Computed values

Q: What does r2SCAN+rVV10 give for the P6₃/mmc Ta₂GaC(0001)/R-3m CaCN₂(01-12) interface (remark: this method failed a lab check: work of separation)?
A: The separation work is 1.24 J/m².

Task: estimate the r2SCAN result for Ba3 Ge6 N4 O9 [P3].
Answer: mean atomic volume 15.6 A^3/atom

Task: estimate the PBEsol result for ZnIn2SnP4 [I-42m].
Answer: C13 54.00 GPa, C33 102.5 GPa, C44 47.67 GPa, ν_VRH 0.280, aggregate compressional wave velocity VP 5.003 km/s and transverse wave speed cT in a polycrystalline solid 2.765 km/s

Task: estimate the r2SCAN + spin-orbit coupling result for CoAsS (cobalt sulfarsenide) [Pmn2₁] (remark: The undoped crystal's own electrons and holes change the coefficient by 10 μV/K or more up to 10¹⁹ per cm³ at 300 K, up to 10²⁰ at 600 K and up to 10²⁰ at 900 K, and the second set's often at heavier doping and lower temperature too. Those values hang on the gap, and on giving electrons and holes the same relaxation time. r2SCAN usually makes a gap too narrow. HSE06 gives these bands a gap of 0.78 eV).
Answer: undoped electrical conductivity over relaxation time at 300 K 0.46 ×10¹⁸ per Ω m s, undoped electrical conductivity over relaxation time at 600 K 2.5 ×10¹⁸ per Ω m s and undoped electrical conductivity over relaxation time at 900 K 5.7 ×10¹⁸ per Ω m s

Task: estimate the r2SCAN result for Nb4 S8 V1 [P6₃/mmc].
Answer: average Nb Bader charge 1.58 e, average V Bader charge 1.46 e and average S Bader charge -0.97 e

Task: estimate the r2SCAN result for La2 Mg3 Ni2 Zn1 [Cm].
Answer: electron count per formula unit in the interstitial region 0.24

Q: What does r2SCAN+U give for As1 Cr1 O6 Sn1 [P4₂nm]?
A: The electron effective mass m* is 0.38 mₑ.

Q: What does HSE06 give for S_O-N_O in monoclinic hafnium oxide (remark: a level of N_O–S_O may be missing; shallow levels aren't counted)?
A: The lowest stable charge state is -1 e.

Q: What does M06-HF give for Cd2 Pb4 S3 Se3 [C2/m] (+2.25% uniaxial deformation along [010], cell otherwise fixed)?
A: The computed minimum direct band gap is 5.873 eV.

Q: What does r2SCAN give for the (110) surface of NbBe2 [Fd-3m] (ending in Be over NbBe and, on the other side, ending in NbBe over Be)?
A: The mean specific surface energy is 2.72 J/m² and the mean surface stress (fxx + fyy)/2 (tension positive) is 2.4 N/m.

Task: estimate the HSE06 result for Ba2Au [R-3m].
Answer: computed band-gap energy 0.00 eV

Q: What does r2SCAN give for Ca2 Co5 Si4 [Fmmm]?
A: The electronic density of states at the Fermi level N(EF) is 0.32 per eV per atom.

Task: estimate the r2SCAN result for Ge6 Os7 U4 [Im-3m].
Answer: ρ_calc 15.52 g cm⁻³, formation energy ΔEcp relative to the most competing phases -109 meV per atom, cohesive energy of the solid 6.43 eV atom⁻¹ and electronic density of states at the Fermi level N(EF) 1.08 per eV per atom

Task: estimate the r2SCAN result for Cs1 Li1 Np1 O3 [Cmcm].
Answer: magnetic moment 0.50 μ_B/atom

Task: estimate the r2SCAN result for B1 O9 Sm3 W1 [P6₃].
Answer: m*_DOS (electrons) 3.2 mₑ, effective density of states for electrons at T = 300 K 1.4e+20 cm⁻³, energy separation to the next conduction band 0.17 eV, hole effective mass mh* 4.1 mₑ, hole DOS mass mdh 8.0 mₑ and NV (300 K) 5.7e+20 cm⁻³

Task: estimate the DD-RSH-CAM result for MgO (magnesium oxide).
Answer: computed DD-RSH-CAM minimum direct gap minus fundamental gap 0.00 eV

Task: estimate the r2SCAN result for Ga1 In1 Ni2 [P6₃/mmc].
Answer: 4s orbital population per Ga atom (occupied states) 1.2, EF-referenced center of mass of the occupied Ga 4s partial DOS -6.86 eV, 4p orbital population per Ga atom (occupied states) 2.3 and EF-referenced center of mass of the occupied Ga 4p partial DOS -4.07 eV

Q: What does r2SCAN give for Mn1 Rh2 Zn6 [C2/m]?
A: The electronic density of states at the Fermi level N(EF) is 0.29 per eV per atom.

Task: estimate the r2SCAN+U result for BaMnPuO6 [P-31c].
Answer: magnetic moment 0.56 μ_B/atom

Q: What does r2SCAN+rVV10 give for Sn4Se3S2 [C2/m]?
A: The unscreened free-carrier plasma energy ħω_p is 2.66 eV, the lowest principal unscreened plasma frequency is 2.18 eV, the lowest plasmon energy is 1.24 eV, the width of the transparency window above the plasmon is 0.00 eV, the solar absorptivity of the opaque material is 55 % and the T_vis of a 10 nm film is 27 %.

Task: estimate the r2SCAN result for Zr2Ag2GeSiAs2 [P-4m2].
Answer: CIE 1976 lightness 75, a* 0.00, b* coordinate in CIELAB colour space 2 and chroma C* 2

Task: estimate the r2SCAN+rVV10 result for the I4/mcm W₅Si₃(110)/R-3c Ni₃C(01-12) interface.
Answer: separation work 4.78 J/m², closest atomic contact across the interface 2.18 angstrom and contact potential difference Φ(W₅Si₃) − Φ(Ni₃C) 0.0576 eV

Q: What does r2SCAN give for Ni3 Sc1 [P6₃/mmc]?
A: The reflectance at 450 nm is 59 %, the reflectance at 550 nm is 62 %, the reflectance at 633 nm is 64 % and the reflectance at 650 nm is 64 %.

Q: What does derived from diffusion Monte Carlo on cohesion (with LDA's fixed nodes) and from the RPA on formation and cohesion (on r2SCAN's orbitals) give for Be2 N3 P1 [Cmc2₁]?
A: The RPA underestimate of E_coh is 0.20 eV atom⁻¹.